Ba2LaTaO6 (C2/m, #12), lanthanum-site magnesium by r2SCAN with HSE06 band edges → charge-state transition level (-/0) referenced to the VBM 1.14 eV, charge-state transition level (-/0) under the CBM 3.96 eV
glassy O60Al40, aluminum-site yttrium, site average by HSE06 (remark: this method failed its lab check; a learned potential made the glass) → charge-state transition level (0/+) referenced to the VBM 0.69 eV, charge-state transition level (0/+) under the CBM 4.77 eV
Mg2CdO3 (P-3m1), Li on Mg's site by r2SCAN with HSE06 band edges (remark: further charges may be stable) → charge-state transition level (-/0) referenced to the VBM 1.02 eV, charge-state transition level (-/0) under the CBM 2.63 eV
MoO3-II, oxygen-site chlorine, at (0.23, 0.25, 0.45) on a 2e lattice site by r2SCAN+rVV10 with HSE06 band edges (remark: further charges may be stable) → charge-state transition level (0/+) referenced to the VBM 2.15 eV, charge-state transition level (0/+) under the CBM 1.13 eV
Cu2HfSe3 (C2/m, #12), interstitial hafnium by r2SCAN with HSE06 band edges → charge-state transition level (3+/4+) referenced to the VBM 0.72 eV, charge-state transition level (3+/4+) under the CBM 0.55 eV
ceria (CeO2) (Fm-3m), interstitial Mo by DD-RSH-CAM → charge-state transition level (4+/6+) referenced to the VBM 1.65 eV, charge-state transition level (4+/6+) under the CBM 3.30 eV, charge-state transition level (3+/4+) referenced to the VBM 2.38 eV, charge-state transition level (3+/4+) under the CBM 2.57 eV, charge-state transition level (2+/3+) referenced to the VBM 2.42 eV, charge-state transition level (2+/3+) under the CBM 2.53 eV
BaBPO5 (P3221), F on O's site, site 6c at 0.14 0.57 0.7 by r2SCAN with HSE06 band edges (remark: further charges may be stable) → charge-state transition level (-/+) referenced to the VBM 4.29 eV, charge-state transition level (-/+) under the CBM 3.25 eV
MgCdTe2 (I-42d, #122), tellurium-on-cadmium antisite by r2SCAN+rVV10 with HSE06 band edges (remark: further charges may be stable) → charge-state transition level (+/2+) referenced to the VBM 0.28 eV, charge-state transition level (+/2+) under the CBM 2.17 eV, charge-state transition level (0/+) referenced to the VBM 0.69 eV, charge-state transition level (0/+) under the CBM 1.76 eV, charge-state transition level (2-/0) referenced to the VBM 1.67 eV, charge-state transition level (2-/0) under the CBM 0.78 eV
Ga2TeSe4 (I4/m, #87), selenium-site oxygen by r2SCAN+rVV10 with HSE06 band edges (remark: further charges may be stable) → charge-state transition level (0/+) referenced to the VBM 0.01 eV, charge-state transition level (0/+) under the CBM 2.19 eV, charge-state transition level (2-/0) referenced to the VBM 2.00 eV, charge-state transition level (2-/0) under the CBM 0.20 eV
La2CuGaSe5 (Cmc2_1, #36), lanthanum-site magnesium, site at 0 0.12 0, multiplicity 4, Wyckoff letter a by HSE06 → charge-state transition level (-/0) referenced to the VBM 0.03 eV, charge-state transition level (-/0) under the CBM 1.37 eV
tetragonal GeO2, oxygen-site nitrogen by PBE0 → charge-state transition level (-/0) referenced to the VBM 2.63 eV
ScAsS3 (Pnma, #62), arsenic-site germanium by HSE06 → charge-state transition level (0/+) referenced to the VBM 0.36 eV, charge-state transition level (0/+) under the CBM 1.23 eV, charge-state transition level (-/0) referenced to the VBM 0.51 eV, charge-state transition level (-/0) under the CBM 1.08 eV